{"compound": "PtGaGe", "space_group": "Pnma", "method": "r2SCAN, from the optical spectrum", "ωp,intra [eV]": 6.15}